{"formula": "orthorhombic Cu3NbTi2", "sg": "#38", "xc": "PET-OMat-S (machine-learned potential)", "remark": "without LO-TO splitting", "highest-frequency Γ mode without LO–TO splitting [cm⁻¹]": 250}
{"formula": "NiAlF6", "sg": "C2/m", "case": "on the lattice of PtAlF6", "xc": "rVV10", "remark": "without LO-TO splitting", "highest-frequency Γ mode without LO–TO splitting [cm⁻¹]": 551}
{"formula": "cubic NbAu3Te4", "sg": "#215", "xc": "r²SCAN and r²SCAN+rVV10", "maximum polar-mode LO frequency ωLO [cm⁻¹]": 226}
{"formula": "rhombohedral VSb3Se8", "sg": "#166", "xc": "r²SCAN+rVV10", "1D u_rms(V) at 0 K [angstrom]": 0.044, "1D u_rms(Sb) at 0 K [angstrom]": 0.039, "1D u_rms(Se) at 0 K [angstrom]": 0.044}
{"formula": "monoclinic Ce4Ge5Si2", "sg": "#8", "xc": "r²SCAN", "remark": "the magnetic order is undecided", "maximum on-site magnetic moment [μ_B]": 1.00, "saturation magnetisation μ_0M_s [T]": 0.00, "magnitude of the spin polarisation P at the Fermi energy [%]": 0.00}
{"formula": "tetragonal AgLaCa2F8", "sg": "#139", "xc": "HSE", "ε_inf": 2.31, "real part of the refractive index": 1.52, "birefringence magnitude": 0.003, "reflectance in the transparent region below the gap": 0.043, "electronic polarizability volume [Å³ per formula unit]": 12.7}
{"formula": "Tl2AgCo3F12", "sg": "R-3m", "xc": "r²SCAN+U", "Co 3d electron count per atom (filled states)": 6.6, "mean energy of the filled cobalt 3d states measured from the valence band edge [eV]": -5.54, "F 2p electron count per atom (filled states)": 5.7, "mean energy of the filled fluorine 2p states measured from the valence band edge [eV]": -3.63}
{"formula": "monoclinic CoSr2O4", "sg": "#14", "xc": "r²SCAN", "mass density [g/cm^3]": 4.75, "ΔE vs. competing phases [meV per atom]": -8, "cohesive energy [eV atom⁻¹]": 5.12}
{"formula": "monoclinic GaAlS2Se", "sg": "#8", "xc": "GGA-PBEsol", "remark": "without LO-TO splitting", "highest-frequency Γ mode without LO–TO splitting [cm⁻¹]": 426}
{"formula": "InTa0.75Nb0.25O4", "sg": "#13", "case": "random solid solution", "xc": "r²SCAN", "mixing energy [meV per atom]": -0.1, "interaction parameter Ω [eV per shared site]": -0.002, "mass density [g/cm^3]": 7.73, "relative volume deviation from Vegard's law [%]": 0.0}
{"formula": "monoclinic ThCe2K3Se6", "sg": "#12", "xc": "r²SCAN+rVV10", "DOS at EF with SOC [per eV per atom]": 0.65}
{"formula": "monoclinic Re2ScO6", "sg": "#14", "xc": "r²SCAN", "elastic tensor component C46 [GPa]": -58.8}